Formula  Space group  Case  Method  Remark  Result
SrAg₂GeSe₂S₂  C2  -  HSE06 + spin-orbit coupling  -  undoped conductivity over relaxation time (600 K) 6.4e-05 ×10¹⁸ per Ω m s; undoped conductivity over relaxation time (900 K) 0.0041 ×10¹⁸ per Ω m s
Ta2O5  Pnma  on the lattice of V2O5  r2SCAN  doubtful: the result may have an error that comes from the set-up or the analysis  mean distance from the Ta site to its first shell of neighbours 1.902 Å
Zr₃Au₄Sn₄  I4̄2m  -  r2SCAN  -  mean Bader charge (Zr) 1.71 e; mean Bader charge (Au) -1.47 e; mean Bader charge (Sn) 0.19 e
Na2CaHfS4  P2/m  -  r2SCAN  -  hole mass (along b) 0.33 m_e; hole mass (at 2° from a) 1.1 m_e; hole mass (at 2° from the normal to the ab plane) 9.7 m_e
SnVSe2  P-6m2  -  r2SCAN  -  field gradient Vzz (Se) 3.49 ×10²¹ V/m²; field gradient's asymmetry (Se) 0.32
ilmenite CdTiO3  R-3  -  HSE06  -  electronic permittivity 4.74; refractive index 2.18; birefringence 0.149; reflectance below the gap 0.137; electronic polarisability 7.83 Å³ per formula unit
TaOF₃  P4₂/mnm  -  r2SCAN+rVV10  -  field gradient Vzz (Ta) -45.6 ×10²¹ V/m²; field gradient's asymmetry (Ta) 0.08; quadrupole coupling size (Ta) 3493 MHz; highest NQR line (Ta) 748 MHz; field gradient Vzz (O) 1.61 ×10²¹ V/m²; field gradient's asymmetry (O) 0.34
Ti6FeCo  Amm2  -  r2SCAN  -  states at the Fermi level 0.98 per eV per atom
TlUBr₆  Cc  -  r2SCAN+rVV10  -  largest spin moment within a sphere 1.20 μB; mean spin splitting in the top 1 eV of filled states 0.006 eV; mean spin splitting in the bottom 1 eV of empty states 0.004 eV; best other order less best altermagnet -0.1 meV per magnetic atom
YAgSb₂  P4/nmm  -  r2SCAN  metallic, and in good metals electrons carry most of the heat  electronic thermal conductivity by Wiedemann Franz at 300 K 30 W/(m K); bulk over shear modulus 2.17; longitudinal sound speed 3.91 km/s; transverse sound speed 2.09 km/s; mean sound speed 2.34 km/s; Debye temperature 239 K; minimum lattice thermal conductivity 0.53 W/(m K)
CoSbS  Pbca  nitrogen-for-sulfur substitution (N_{S})  r2SCAN with HSE06 band edges  -  unpaired electrons (charge 0) 1; unpaired electrons (charge -1) 0.00
La4Pd3Ge  Pmm2  -  r2SCAN  -  reflectance (450 nm) 43 %; reflectance (550 nm) 49 %; reflectance (633 nm) 52 %; reflectance (650 nm) 53 %
(100) pseudobrookite-type Ga₂TiO₅ surface  -  outermost layer Ga₂TiO₅, subsurface Ga₂TiO₅, from the bulk band edges  r2SCAN  -  surface ionization energy 6.99 eV
Fe4HfSi3  P4/mmm  -  LDA  -  volume 11.1 Å³ per atom
C₁₀H₈MnN₆O₄S₂  P1̄  -  r2SCAN+rVV10 and HSE06  -  highest polar longitudinal frequency 3233 cm-1
Cs₆CaF₈  R3̄  -  r2SCAN  -  electron mass (in the ab plane) 0.59 m_e; electron mass (along c) 0.67 m_e
LaCuAu  P6̄m2  -  r2SCAN  -  computed band gap 0.00 eV
YHf₄Rh₅  P4/mmm  -  r2SCAN  -  nearest neighbours (Hf–Rh) 2.71 Å; nearest neighbours (Y–Rh) 3.12 Å
Sr₂AgCuO₄  P4/mmm  -  r2SCAN  without LO-TO splitting  highest zone-center phonon frequency 552 cm⁻¹
MgGa2O4  R3m  -  r2SCAN  -  bulk over shear modulus 2.09; longitudinal sound speed 7.62 km/s; transverse sound speed 4.12 km/s; mean sound speed 4.59 km/s; Debye temperature 630 K; minimum lattice thermal conductivity 1.9 W/(m K)
SrIrZn  Imma  -  r2SCAN  -  mean Bader charge (Sr) 1.27 e; mean Bader charge (Ir) -1.24 e; mean Bader charge (Zn) -0.03 e
Ba₂CeAcSe₄  P2/m  -  r2SCAN+rVV10  -  states at the Fermi level 0.59 per eV per atom
La₂O₂(CO₃)  C2/c  holes  HSE06 + spin-orbit coupling  -  Seebeck coefficient at 300 K (doping 1e+18 per cm³) 658 μV/K; Seebeck coefficient at 300 K (doping 1e+19 per cm³) 460 μV/K; Seebeck coefficient at 300 K (doping 1e+20 per cm³) 265 μV/K; Seebeck coefficient at 300 K (doping 1e+21 per cm³) 91 μV/K
Mg₃₀MnSnO₃₂  P4/mmm  -  r2SCAN+U  -  distance to the next valence band of its spin 0.17 eV